DFT results

Formula; Symmetry; System; expt.; Functional; Remark; Result
C23H15NO; P-1; -; -; r2SCAN+rVV10 shifted to the HSE06 gap; -; "static refractive index n(0) 2.09; ε_inf 4.37; long-wavelength refractive-index anisotropy 0.887; birefringence at a wavelength of 589 nm 3.074; E_onset (direct absorption, α = 1/μm) 2.04 eV"
yttrium bismuth iridium oxide (YBiIrO5); P21/c; -; -; r2SCAN+rVV10; -; volume per atom 12.1 A^3/atom
indium aluminum antimonide (InAl2Sb3); Cc; -; -; GW (G0W0@r2SCAN); -; calculated electronic band gap 1.77 eV
B20 chromium monosilicide; -; -; -; r2SCAN; -; "Cr 3d electron count per atom (filled states) 5.3; DOS-weighted average of E − EF over occupied Cr 3d states -2.20 eV; Si 3p electron count per atom (filled states) 2.8; DOS-weighted average of E − EF over occupied Si 3p states -4.27 eV"
zinc-blende indium antimonide; F-43m; gadolinium-for-indium substitution (Gd_In), x_Gd = 6.25%; -; PBEsol; doubtful; "net spin magnetisation per cell 7.225 μ_B; max. atomic spin moment ms 7.013 μ_B"
MoF6; Pnma; +0.75% uniaxial strain along [001]; -; GW (G0W0@r2SCAN); -; calculated electronic band gap 7.62 eV
Ca4As3; Pbam; S on As's site, site 8i at 0.16 0.18 0.23; -; r2SCAN+rVV10 with HSE06 band edges; further charges may be stable; "zero-phonon line for hole capture in charge state 0 0.85 eV; Franck–Condon shift for hole capture at charge 0 0.54 eV; average phonon energy for hole capture in charge state 0 22 meV; lower bound on the Huang–Rhys factor S for hole capture in charge state 0 24.2; classical activation energy for non-radiative capture of a hole by the defect with charge 0 0.05 eV"
Ag-Au compound AgAu2; Cmcm; -; -; r2SCAN; -; calculated fundamental gap including spin–orbit effects 0.00 eV
Ca/Ga2AsP(001); -; -; -; r2SCAN with HSE06 band edges; "this method failed a lab check: a barrier's change between two contacts on one III–V crystal; this method failed a lab check: a barrier's change between two nitrides or other such compounds on Si or Ge"; "n-type Schottky barrier height 0.661 eV; p-type Schottky barrier height 1.15 eV"
KVO3 (potassium metavanadate); Pbcm; -; refractive index = 1.72 (at 589 nm, least principal value), size of the birefringence = 0.142; PBE; of the electrons alone, at long wavelengths; "refr. index 1.78; optical birefringence 0.158"
2H-MoS2; P63/mmc; F on S's site next to interstitial H; -; r2SCAN; -; "(+2/0) thermodynamic transition level above the valence band edge -0.05 eV; (0/-1) thermodynamic transition level above the valence band edge 0.86 eV"
Mn-Ni-Ga compound Mn3Ni12Ga; P4/mmm; -; -; r2SCAN; -; net spin moment 1.09 μ_B/atom
magnesium iron tantalum oxide (Mg2FeTaO6); P21/m; -; -; r2SCAN+U; -; "average QTAIM atomic volume of Mg 5.0 Å3; average QTAIM atomic volume of Fe 7.5 Å3; average QTAIM atomic volume of Ta 8.8 Å3; average QTAIM atomic volume of O 12.9 Å3"
cesium copper hydride (Cs2CuH3); P63/mmc; -; -; HSE06; -; "calculated minimum direct band gap 3.30 eV; calculated fundamental gap including spin–orbit effects 2.93 eV"
α-MnTe2O5; -; -; -; r2SCAN+U; -; "square root of the per-axis mean-square displacement (MSD) of Mn at 298 K 0.144 angstrom; square root of the per-axis mean-square displacement (MSD) of Te at 298 K 0.092 angstrom; square root of the per-axis mean-square displacement (MSD) of O at 298 K 0.112 angstrom"
bismuth magnesium sulfide (Bi4MgS7); Cm; -; -; r2SCAN+rVV10; -; "calculated minimum direct band gap 1.48 eV; calculated fundamental gap including spin–orbit effects 0.68 eV"
niobium fluoride (Nb2F13); P-1; -; -; r2SCAN+rVV10; -; "B/G ratio 1.77; longitudinal sound velocity 2.55 km s⁻¹; sound velocity vT (shear mode) 1.45 km s⁻¹; vm 1.61 km s⁻¹; T_Debye 201 K; κ_min 0.54 W/m-K"
Pd-Cu-Au compound Pd3Cu12Au; P4/mmm; -; -; r2SCAN; -; "dNN(Cu–Cu) 2.59 angstrom; nearest-neighbour bond length d(Pd–Cu) 2.59 angstrom; nearest-neighbour bond length d(Cu–Au) 2.61 angstrom"
Ti3GeO; Cmcm; -; -; r2SCAN; -; intrinsic resistivity at 300 K 48.0 μΩ·cm
AuGeP; R3m; -; -; r2SCAN; -; "shear modulus G 37.2 GPa; E 96.1 GPa; Poisson ratio 0.29; mass density 7.63 g cm⁻³; hydrostatic bulk modulus 67.7 GPa; universal anisotropy index (5G_V/GR + KV/KR − 6) 3.7"
NpIClF; R3m; -; -; r2SCAN+rVV10; -; "average Bader charge of Np 2.11 e; average Bader charge of I -0.59 e; average Bader charge of Cl -0.72 e; average Bader charge of F -0.81 e"
ZrAgAl2; P4/mmm; -; -; r2SCAN; -; ρλ along the worst axis 19.3 ×10⁻¹⁶ Ω m²
Ca2Cu4SbAs3; P-4m2; -; -; r2SCAN; -; "elastic stiffness constant C11 121 GPa; elastic stiffness constant C12 66.0 GPa; elastic stiffness constant C13 58.5 GPa; elastic stiffness constant C33 139 GPa; elastic stiffness constant C44 37.4 GPa; elastic stiffness constant C66 29.9 GPa"
potassium neodymium samarium oxide (K3NdSm2O6); C2/m; -; -; r2SCAN shifted to the HSE06 gap; -; "static refractive index n(0) 1.83; ε_inf 3.36; index of refraction n for 589 nm light 1.86; long-wavelength refractive-index anisotropy 0.087; birefringence at a wavelength of 589 nm 0.095; Abbe no. 38"
CdGa4P4S; R3m; valence-band holes; -; r2SCAN with spin–orbit coupling; -; (S²σ/τ)_max at T = 600 K subject to abs(S) ≥ 100 μV/K 18 ×10¹⁰ W/(m K² s)
barium lanthanum bismuth oxide (Ba2LaBiO6); C2/m; tin-for-bismuth substitution (Sn_Bi); -; r2SCAN with HSE06 band edges; -; "(0/-1) thermodynamic transition level above the valence band edge 1.12 eV; (0/-1) thermodynamic transition level below the conduction band edge 2.38 eV"
a-Co–Ga–Zr (61 at.% Co, 20 at.% Ga and 19 at.% Zr); -; -; -; r2SCAN; a learned potential made the glass; ρ 8.17 g cm⁻³
Ba3Bi2F12; P1; -; -; r2SCAN; "has imaginary modes; without LO-TO splitting"; highest Γ-point phonon frequency 485 1/cm
Sc3Au4Al2; C2/m; -; -; r2SCAN; -; "electric field gradient Vzz at Al 3.83 ×10²¹ V/m²; EFG asymmetry (Al) 0.30; magnitude of e²qQ/h at the Al site 13.6 MHz; highest zero-field quadrupole resonance frequency of the Al nuclei 4.01 MHz"
SrS3 (strontium trisulfide); Aea2; valence-band holes; -; r2SCAN with spin–orbit coupling; -; "Seebeck coefficient at room temperature and a carrier concentration of 1e+18 cm⁻³ 454 μV K⁻¹; Seebeck coefficient at room temperature and a carrier concentration of 1e+19 cm⁻³ 260 μV K⁻¹; Seebeck coefficient at room temperature and a carrier concentration of 1e+20 cm⁻³ 98 μV K⁻¹; Seebeck coefficient at room temperature and a carrier concentration of 1e+21 cm⁻³ 25 μV K⁻¹"
NbVS3Te; P3m1; -; -; rVV10; -; lowest optical-branch frequency at the BZ center (negative for an imaginary mode) 23.02 1/cm
Ti-Co-Ga compound Ti4Co5Ga; P4/mmm; -; -; r2SCAN; -; "shear modulus G 92.5 GPa; E 234 GPa; Poisson ratio 0.26; mass density 7.10 g cm⁻³; hydrostatic bulk modulus 164 GPa; universal anisotropy index (5G_V/GR + KV/KR − 6) 0.03"